First-principles data

Ca$_{3}$Ag$_{6}$Sn$_{5}$ (space group Immm) was studied in r²SCAN, where its unscreened free-electron (Drude) plasma energy equals 4.24 eV, its minimum unscreened plasma energy over polarizations equals 3.33 eV, its position of the lowest plasmon resonance equals 11.30 eV, its −Re(ε)/Im(ε) at a wavelength of 633 nm equals 0.02, its percentage of solar radiation absorbed by an opaque slab equals 43 % and its visible light transmission (VLT) through a 10 nm film equals 23 %.
C$_{17}$H$_{12}$BrCl$_{4}$NO$_{2}$ (space group P2$_{1}$) was studied in r2SCAN+rVV10, where its hull distance equals 304 meV/atom, its atomization energy per atom equals 4.89 eV atom⁻¹ and its volumetric mass density equals 1.80 g/cm³.